Calculated properties

Task: estimate the revTPSS result for ordered HgS<sub>0.5</sub>Se<sub>0.5</sub> (space group #141) (remark: doubtful: it includes the strain energy of another functional's geometry).
Answer: ΔE<sub>f</sub> -0.02 eV atom⁻¹

When LiAl (Fd-3m) is measured, the formation enthalpy is -13 kcal/mol (298 K).
Q: What does optB88-vdW give for β-LiAl (space group Fd-3m)?
A: The ΔE<sub>f</sub> is -0.25 eV atom⁻¹.